Simulation summary

[DD-RSH-CAM] K2NiF4-type ZrBa2O4, O vacancy (V_O), crystallographic site 4e, x/a = 0, y/b = 0, z/c = 0.16 (remark: further charges may be stable): transition level above valence band (+2/+1) = 3.75 eV, transition level below conduction band (+2/+1) = 2.18 eV, transition level above valence band (+1/0) = 4.93 eV, transition level below conduction band (+1/0) = 1.01 eV
[HSE06] orthorhombic Y3O4Br in Cmcm, C-on-O substitution (C_O), 8f lattice site located at 0, 0.27, 0.09 (remark: further charges may be stable): transition level above valence band (+1/0) = 3.30 eV, transition level below conduction band (+1/0) = 2.47 eV, transition level above valence band (0/-1) = 3.43 eV, transition level below conduction band (0/-1) = 2.35 eV, transition level above valence band (-1/-2) = 4.15 eV, transition level below conduction band (-1/-2) = 1.63 eV
[r²SCAN with HSE06 band edges] sinoite (Si2ON2), C-on-O substitution (C_O): transition level above valence band (+2/+1) = 0.47 eV, transition level below conduction band (+2/+1) = 6.14 eV, transition level above valence band (+1/0) = 0.52 eV, transition level below conduction band (+1/0) = 6.08 eV, transition level above valence band (0/-1) = 3.47 eV, transition level below conduction band (0/-1) = 3.14 eV
[HSE06] triclinic Bi3SbO7 in P-1, Bi interstitial (Bi_i): transition level above valence band (+3/+1) = 2.43 eV, transition level below conduction band (+3/+1) = 1.10 eV